Formula, Symmetry, Functional, Remark, Result
VFe14Co, "Cmmm, no. 65", r²SCAN, -, net magnetic moment per formula unit 35.28 μB
beta-PbTeO3, -, r2SCAN+rVV10, -, total spin moment per formula unit 0.00 μB
Ag4MgZn7In4Te16, "I-4, no. 82", HSEsol, -, total magnetic moment 0.00 μB/formula unit
Ag2Al2TeSe3, "C2, no. 5", r2SCAN+rVV10, -, magnetic moment 0.00 μB per formula unit
YCoSi, "P4/nmm, no. 129", revTPSS, -, magnetic moment 0.10 μB per formula unit
Cu4CoSi2S7, C2, mBJ, not the ground state, total magnetic moment 3.00 μB/formula unit
Co2GaGe2, P-3m1, r²SCAN, -, total spin moment 0.00 μB per formula unit
Ca2ZrFeO6, Fm-3m, MS-B86bl, another spin order may be lower, magnetic moment 2.0 μB per formula unit
MnPdF4, "Pnc2, no. 30", r2SCAN+U, -, magnetic moment per formula unit 0.00 μB
antiperovskite Fe3NiN, -, PBE, -, total spin moment 7.69 μB per formula unit
K3OBr, "Pm-3m, no. 221", r²SCAN, -, magnetic moment per formula unit 0.00 μB
CrCo7, "P-6m2, no. 187", r²SCAN, -, total magnetic moment 8.11 μB/formula unit
Mg4ZnO5, "I4/m, no. 87", HSE06, -, total magnetic moment 0.00 μB/formula unit
EuPdZn, "Pnma, no. 62", r²SCAN, -, total spin moment 7.09 μB/formula unit
FeAu7, "I4/mmm, no. 139", HSE12s, -, magnetic moment per formula unit 0.00 μB
Zr3Nb6C8, "P-31m, no. 162", r²SCAN, -, magnetic moment 0.00 μB/formula unit
corundum-type Cr2O3, -, SCAN, in its own antiferromagnetic order, net moment per formula unit 0.00 μB
OsN3F2, P-1, r2SCAN+rVV10, -, net moment 0.00 μB/formula unit
FeZn2F6, "P4_2/mnm, no. 136", PBE+U, another spin order may be lower, net moment per formula unit 4.00 μB
K5Hg3Sn2Bi, "Cmc2_1, no. 36", r2SCAN+rVV10, -, net moment 0.00 μB/formula unit
BaPb4O5, "P4/n, no. 85", HSE06, -, net magnetic moment 0.00 μB per formula unit
AgPb3Se4, "I4/mcm, no. 140", r2SCAN+rVV10, -, magnetic moment 0.00 μB per formula unit
UGeSe, I4/mmm, PBEsol+SOC, doubtful; other calculations of this phase find no net moment, total spin moment 1.28 μB per formula unit
LiGdCd2, "P4/mmm, no. 123", r²SCAN, -, total spin moment 0.00 μB per formula unit
Y2MnCo2, "Immm, no. 71", r²SCAN, -, net moment per formula unit 0.00 μB
CeFe2CP, "Cmcm, no. 63", r²SCAN, -, magnetic moment per formula unit 0.00 μB
LiYMo6Se8, P1, r²SCAN, -, magnetic moment per formula unit 0.00 μB
TiSe, "Pnma, no. 62", r²SCAN, -, net magnetic moment per formula unit 0.00 μB
Mo4C15O4N3Cl8, Amm2, r2SCAN+rVV10, -, total spin moment 0.00 μB/formula unit
ZnPtSeO6, P-31c, r2SCAN+rVV10, -, magnetic moment per formula unit 0.00 μB
FeGa5, "I4/mcm, no. 140", HSE06, -, total spin moment 2.27 μB per formula unit
CoRh7, Fm-3m, r²SCAN, -, total spin moment 4.05 μB per formula unit